{"formula": "bixbyite In2O3", "sg": "Ia-3", "case": "C on In's site, site 24d at 0.28 0 0.25, in the growth that favours it most", "xc": "r2SCAN with HSE06 band edges", "ΔHf (EF = E_VBM + Eg/2) [eV]": 1.27}
{"formula": "NiAs on GaN(10-10)", "xc": "r2SCAN", "interface energy E_int [J m-2]": 1.60}
{"formula": "barium copper arsenide BaCu4As2", "sg": "Cmmm", "case": "-1.2% biaxial strain in the (100) plane", "xc": "r2SCAN", "lowest optical phonon frequency at Γ (imaginary shown as negative) [cm^-1]": 28.68}
{"formula": "ZrRh4Zn2In", "sg": "P4/mmm", "xc": "r2SCAN", "ε2 at 0.5 eV excluding the intraband (Drude) term": 24, "ε2 at 0.75 eV excluding the intraband (Drude) term": 25, "ε2 at 1 eV excluding the intraband (Drude) term": 24, "ε2 at 1.25 eV excluding the intraband (Drude) term": 27, "ε2 at 1.5 eV excluding the intraband (Drude) term": 23, "ε2 at 2 eV excluding the intraband (Drude) term": 22}
{"formula": "strontium gold nitride Sr4AuN2", "sg": "Cmcm", "xc": "r2SCAN+rVV10", "average Bader charge of Sr [e]": 1.33, "average Bader charge of Au [e]": -1.39, "average Bader charge of N [e]": -1.96}
{"formula": "LaY4Mg5 intermetallic", "sg": "P4/mmm", "xc": "r2SCAN", "K0 [GPa]": 41}
{"formula": "AlAs(110) (F-43m) grown on Bi2GeO5(100) (Cmc21)", "xc": "r2SCAN+rVV10 with HSE06 band edges", "valence band offset Ev(AlAs) − Ev(Bi2GeO5) [eV]": 2.55}
{"formula": "rubidium bisulfide (RbHS)", "sg": "P21/m", "case": "+1.5% biaxial strain in the (010) plane", "xc": "HSE06", "calculated electronic band gap [eV]": 4.2}